compound	space group	method	result
Cr-Fe compound Cr₅Fe	Cmmm	r²SCAN	minimum Cr–Cr interatomic distance 2.51 angstrom; minimum chromium–iron bond distance d_min 2.51 angstrom
KSr2AcSe4	P2/m	r²SCAN+rVV10	minimum strontium–selenium bond distance d_min 3.08 angstrom; minimum actinium–selenium bond distance d_min 3.10 angstrom; minimum potassium–selenium bond distance d_min 3.19 angstrom
lanthanum manganese selenide LaMn₄Se₈	R-3m	r²SCAN+rVV10	minimum manganese–selenium bond distance d_min 2.53 angstrom; minimum lanthanum–selenium bond distance d_min 2.96 angstrom
olivine-type MgCoSiO₄	-	r²SCAN+U	minimum silicon–oxygen bond distance d_min 1.63 angstrom; minimum magnesium–oxygen bond distance d_min 2.04 angstrom; minimum cobalt–oxygen bond distance d_min 2.10 angstrom
Mg-Pd-Zn compound MgPd₂Zn₁₀	Fmmm	r²SCAN	minimum Zn–Zn interatomic distance 2.54 angstrom; minimum palladium–zinc bond distance d_min 2.56 angstrom; minimum magnesium–zinc bond distance d_min 2.98 angstrom
Ba2IBrF2	P4mm	r²SCAN+rVV10	minimum barium–fluorine bond distance d_min 2.64 angstrom; minimum barium–bromine bond distance d_min 3.42 angstrom; minimum barium–iodine bond distance d_min 3.55 angstrom
Ca-Hf-Ni-Al compound CaHfNi₂Al₄	Amm2	r²SCAN	minimum nickel–aluminum bond distance d_min 2.41 angstrom; minimum hafnium–nickel bond distance d_min 2.68 angstrom; minimum calcium–nickel bond distance d_min 2.70 angstrom
yttrium manganese telluride Y₅Mn₂Te₂	Cmcm	r²SCAN+rVV10	minimum Mn–Mn interatomic distance 2.44 angstrom; minimum yttrium–manganese bond distance d_min 3.01 angstrom; minimum yttrium–tellurium bond distance d_min 3.16 angstrom
sodium cobalt oxide Na₇Co₂O₆	Cc	r²SCAN+U	minimum cobalt–oxygen bond distance d_min 1.77 angstrom; minimum sodium–oxygen bond distance d_min 2.24 angstrom
La₆Si₂SbTe₃	C2/m	r²SCAN+rVV10	minimum lanthanum–silicon bond distance d_min 3.04 angstrom; minimum lanthanum–antimony bond distance d_min 3.19 angstrom; minimum lanthanum–tellurium bond distance d_min 3.24 angstrom
titanium tin selenide TiSn₂Se₆	C2/m	r²SCAN+rVV10	minimum titanium–selenium bond distance d_min 2.59 angstrom; minimum tin–selenium bond distance d_min 2.68 angstrom
lanthanum rhodium telluride La₃RhTe₂	I4/mmm	r²SCAN+rVV10	minimum lanthanum–rhodium bond distance d_min 2.65 angstrom; minimum lanthanum–tellurium bond distance d_min 3.26 angstrom
Mg-Ag-Au compound MgAg₄Au	C2/m	r²SCAN	minimum Ag–Ag interatomic distance 2.86 angstrom; minimum magnesium–gold bond distance d_min 2.88 angstrom
RbZn₄As₂P	P4/mmm	r²SCAN	minimum zinc–arsenic bond distance d_min 2.48 angstrom; minimum zinc–phosphorus bond distance d_min 2.58 angstrom; minimum rubidium–arsenic bond distance d_min 3.64 angstrom
Ti4Ta3Nb4	C2/m	r²SCAN	minimum titanium–niobium bond distance d_min 2.78 angstrom; minimum tantalum–niobium bond distance d_min 2.79 angstrom
strontium silver chromium selenide SrAgCrSe₃	P2₁/m	r²SCAN	minimum chromium–selenium bond distance d_min 2.51 angstrom; minimum silver–selenium bond distance d_min 2.59 angstrom; minimum strontium–selenium bond distance d_min 3.14 angstrom